Simulation summary

r²SCAN predicts that monoclinic CsKTl$_2$F$_4$ [P2/m] has a mean Bader atomic volume of cesium of 32.7 Å3, a mean Bader atomic volume of potassium of 20.5 Å3, a mean Bader atomic volume of thallium of 29.4 Å3 and a mean Bader atomic volume of fluorine of 16.7 Å3.
r²SCAN gives Ti4MnGa3 [Pmm2] a mean Bader atomic volume of titanium of 12.1 Å3, a mean Bader atomic volume of manganese of 18.5 Å3 and a mean Bader atomic volume of gallium of 20.0 Å3.
r²SCAN predicts that orthorhombic BiIrS [Pca2$_1$] has a mean Bader atomic volume of bismuth of 21.7 Å3, a mean Bader atomic volume of iridium of 19.3 Å3 and a mean Bader atomic volume of sulfur of 18.3 Å3.
r²SCAN predicts that tetragonal BaCa$_2$LaAu [P4/mmm] has a mean Bader atomic volume of barium of 45.1 Å3, a mean Bader atomic volume of calcium of 22.9 Å3, a mean Bader atomic volume of lanthanum of 54.6 Å3 and a mean Bader atomic volume of gold of 62.4 Å3.
r²SCAN gives tetragonal Sc$_5$Ni$_4$Al [P4/mmm] a mean Bader atomic volume of scandium of 11.2 Å3, a mean Bader atomic volume of nickel of 20.7 Å3 and a mean Bader atomic volume of aluminum of 24.9 Å3.
r²SCAN gives monoclinic CrNiRu$_3$ [P2$_1$/m] a mean Bader atomic volume of chromium of 9.5 Å3, a mean Bader atomic volume of nickel of 10.8 Å3 and a mean Bader atomic volume of ruthenium of 14.5 Å3.
r2SCAN+rVV10 predicts that orthorhombic BaAuSn$_2$As [Cmcm] has a mean Bader atomic volume of barium of 28.0 Å3, a mean Bader atomic volume of gold of 29.7 Å3, a mean Bader atomic volume of tin of 25.5 Å3 and a mean Bader atomic volume of arsenic of 33.1 Å3.
r²SCAN gives orthorhombic hafnium diarsenide [Pnma] a mean Bader atomic volume of hafnium of 13.5 Å3 and a mean Bader atomic volume of arsenic of 21.5 Å3.
r²SCAN gives tetragonal Cr$_2$Pd$_9$Cu [P4/mmm] a mean Bader atomic volume of chromium of 10.6 Å3, a mean Bader atomic volume of palladium of 15.8 Å3 and a mean Bader atomic volume of copper of 11.3 Å3.
r2SCAN+U predicts that rhombohedral BaCo$_3$(CO$_3$)$_4$ [R3] has a mean Bader atomic volume of barium of 21.6 Å3, a mean Bader atomic volume of cobalt of 9.5 Å3, a mean Bader atomic volume of carbon of 3.1 Å3 and a mean Bader atomic volume of oxygen of 13.2 Å3.
r²SCAN gives Ba2LaF6 [Immm] a mean Bader atomic volume of barium of 25.5 Å3, a mean Bader atomic volume of lanthanum of 19.6 Å3 and a mean Bader atomic volume of fluorine of 15.2 Å3.
r2SCAN+U gives CuSc2B4O10 [P21/c] a mean Bader atomic volume of copper of 8.8 Å3, a mean Bader atomic volume of scandium of 8.6 Å3, a mean Bader atomic volume of boron of 1.2 Å3 and a mean Bader atomic volume of oxygen of 11.2 Å3.
r²SCAN predicts that orthorhombic Nb$_5$Te [Cmmm] has a mean Bader atomic volume of niobium of 17.4 Å3 and a mean Bader atomic volume of tellurium of 23.9 Å3.
r²SCAN gives Zr3CuZn2 [P4/mmm] a mean Bader atomic volume of zirconium of 16.6 Å3, a mean Bader atomic volume of copper of 18.9 Å3 and a mean Bader atomic volume of zinc of 19.7 Å3.
r2SCAN+rVV10 predicts that Rb3LaAc2Se6 [C2/m] has a mean Bader atomic volume of rubidium of 29.5 Å3, a mean Bader atomic volume of lanthanum of 22.8 Å3, a mean Bader atomic volume of actinium of 26.2 Å3 and a mean Bader atomic volume of selenium of 43.0 Å3.
r²SCAN gives PdGaSn3 [C2/m] a mean Bader atomic volume of palladium of 20.6 Å3, a mean Bader atomic volume of gallium of 18.6 Å3 and a mean Bader atomic volume of tin of 25.5 Å3.
r²SCAN predicts that tetragonal Co$_2$NiCu [P4mm] has a mean Bader atomic volume of cobalt of 10.8 Å3, a mean Bader atomic volume of nickel of 11.0 Å3 and a mean Bader atomic volume of copper of 11.2 Å3.
r2SCAN+U predicts that monoclinic Ba$_6$Y$_2$Fe$_4$O$_{15}$ [P2/c] has a mean Bader atomic volume of barium of 24.0 Å3, a mean Bader atomic volume of yttrium of 12.2 Å3, a mean Bader atomic volume of iron of 10.0 Å3 and a mean Bader atomic volume of oxygen of 15.8 Å3.
r2SCAN+U predicts that FeAmO3 [Pnma] has a mean Bader atomic volume of iron of 7.3 Å3, a mean Bader atomic volume of americium of 16.8 Å3 and a mean Bader atomic volume of oxygen of 11.7 Å3.
r2SCAN+rVV10 gives rhombohedral Sb$_2$PoSe$_2$ [R3m] a mean Bader atomic volume of antimony of 24.4 Å3, a mean Bader atomic volume of polonium of 37.9 Å3 and a mean Bader atomic volume of selenium of 30.1 Å3.
r²SCAN gives cubic HfTiMoCu [F$\bar{4}$3m] a mean Bader atomic volume of hafnium of 14.7 Å3, a mean Bader atomic volume of titanium of 10.9 Å3, a mean Bader atomic volume of molybdenum of 22.5 Å3 and a mean Bader atomic volume of copper of 16.6 Å3.
r²SCAN predicts that hexagonal MgNiAl$_9$ [P6$_3$/mmc] has a mean Bader atomic volume of magnesium of 9.9 Å3, a mean Bader atomic volume of nickel of 29.9 Å3 and a mean Bader atomic volume of aluminum of 16.5 Å3.
r2SCAN+rVV10 predicts that monoclinic C$_{14}$H$_{20}$O$_5$ [P2$_1$] has a mean Bader atomic volume of carbon of 8.7 Å3, a mean Bader atomic volume of hydrogen of 5.6 Å3 and a mean Bader atomic volume of oxygen of 14.3 Å3.
r²SCAN gives orthorhombic Ba$_3$InAlSn$_2$ [Imm2] a mean Bader atomic volume of barium of 32.7 Å3, a mean Bader atomic volume of indium of 37.2 Å3, a mean Bader atomic volume of aluminum of 23.9 Å3 and a mean Bader atomic volume of tin of 50.6 Å3.